monoclinic C$_{16}$H$_{24}$Br$_4$CuN$_2$ [C2], lattice parameters set to C$_{16}$H$_{24}$Cl$_4$CuN$_2$ values | PBEsol+DMFT (remark: doubtful: the run may have ended in a false, metastable or unconverged electronic or spin state) | electronic specific-heat coefficient γ 36.19 mJ/(mol K²)
TaNb3Co8Al4 [Pm-3m] | PBEsol+DMFT | electronic specific-heat coefficient γ 92.88 mJ/(mol K²)
tetragonal GaPt$_2$TiSr [I-4m2], -1.5% (001) biaxial strain | PBEsol+DMFT | electronic specific-heat coefficient γ 14.650 mJ/(mol K²)
B2 AuTi | PBEsol+DMFT | electronic specific-heat coefficient γ 14.006 mJ/(mol K²)
trigonal TiCoN$_2$ [P3m1] | PBEsol+DMFT | electronic specific-heat coefficient γ 9.424 mJ/(mol K²)
Ti6N [P-31m] | PBEsol+DMFT | electronic specific-heat coefficient γ 19.411 mJ/(mol K²)
Ta4Mo5 [P-3m1] | PBEsol+DMFT | electronic specific-heat coefficient γ 10.872 mJ/(mol K²)
hexagonal In$_2$Ni$_3$Sb [P6/mmm] | PBEsol+DMFT | electronic specific-heat coefficient γ 10.104 mJ/(mol K²)
cubic AlCoIrHf [F-43m] | PBEsol+DMFT | electronic specific-heat coefficient γ 20.096 mJ/(mol K²)
rhombohedral Pt$_2$Mo$_3$Ta$_3$ [R32] | PBEsol+DMFT | electronic specific-heat coefficient γ 19.224 mJ/(mol K²)
orthorhombic BiNiBa$_4$O$_8$ [Cmmm], ε_[001] = +1.5%, uniaxial | PBEsol+DMFT | electronic specific-heat coefficient γ 12.56 mJ/(mol K²)
CoAg4Cu3 [P3m1], -1.5% biaxial strain in the (10-10) plane | PBEsol+DMFT | electronic specific-heat coefficient γ 75.792 mJ/(mol K²)
trigonal In$_2$CuCoNi$_2$ [P3m1], +3% (0001) biaxial strain | PBEsol+DMFT | electronic specific-heat coefficient γ 20.430 mJ/(mol K²)
B11 AgTi [P4/nmm] | PBEsol+DMFT | electronic specific-heat coefficient γ 1.884 mJ/(mol K²)
Cu2NiSn [P4/mmm] | PBEsol+DMFT | electronic specific-heat coefficient γ 4.484 mJ/(mol K²)
cubic InFe$_2$Nb [Fm-3m], (110) surface plane, film 8.6 angstroms in thickness | PBEsol+DMFT | electronic specific-heat coefficient γ 40.72 mJ/(mol K²)
Pd$_2$Pt$_4$Mg$_2$B, (101)-oriented slab, thickness ≈ 9 Å, indexed as {111} in the underlying cubic cell, Cd substituted for the outermost Mg | PBEsol+DMFT | electronic specific-heat coefficient γ 10.449 mJ/(mol K²)
CoV [P63/mmc] | PBEsol+DMFT | electronic specific-heat coefficient γ 13.082 mJ/(mol K²)
CoCu2 [P-3m1] | PBEsol+DMFT | electronic specific-heat coefficient γ 25.401 mJ/(mol K²)
hexagonal PdFeS$_2$ [P-6m2], ε_[0001] = -1%, uniaxial | PBEsol+DMFT | electronic specific-heat coefficient γ 11.736 mJ/(mol K²)
AgZr$_2$Hf, (110)-oriented slab, ~9 Å thick, outermost Zr replaced by Ti | PBEsol+DMFT | electronic specific-heat coefficient γ 25.640 mJ/(mol K²)
cubic Ni$_4$CdSc [F-43m] | PBEsol+DMFT | electronic specific-heat coefficient γ 13.560 mJ/(mol K²)
tetragonal Co$_6$MnTi [P4/mmm] | PBEsol+DMFT | electronic specific-heat coefficient γ 41.416 mJ/(mol K²)
CaCo2O6 [P-31m], on the lattice of CaIr2O6 | PBEsol+DMFT | electronic specific-heat coefficient γ 140.58 mJ/(mol K²)
trigonal Ti$_6$CO$_2$ [P-31m] | PBEsol+DMFT | electronic specific-heat coefficient γ 23.229 mJ/(mol K²)
tetragonal Ni$_2$Ba$_3$O$_6$ [I4/mmm] | PBEsol+DMFT | electronic specific-heat coefficient γ 61.53 mJ/(mol K²)
triclinic Ni$_2$SeTe$_2$ [P-1], (001) surface plane, film 5.0 angstroms in thickness | PBEsol+DMFT | electronic specific-heat coefficient γ 12.180 mJ/(mol K²)
trigonal Al$_3$Mn$_4$Hf$_2$ [P-3m1], lattice parameters set to Ti$_2$Mn$_4$Al$_3$ values | PBEsol+DMFT | electronic specific-heat coefficient γ 64.062 mJ/(mol K²)
La2NiCuGe2 [P-6m2], -1% biaxial strain in the (0001) plane | PBEsol+DMFT | electronic specific-heat coefficient γ 5.754 mJ/(mol K²)
orthorhombic Co$_2$YLa [Amm2] | PBEsol+DMFT | electronic specific-heat coefficient γ 37.180 mJ/(mol K²)
anti-CdI2-type Ti$_2$O | PBEsol+DMFT | electronic specific-heat coefficient γ 3.030 mJ/(mol K²)
trigonal AgNiCo [P3m1] | PBEsol+DMFT | electronic specific-heat coefficient γ 60.09 mJ/(mol K²)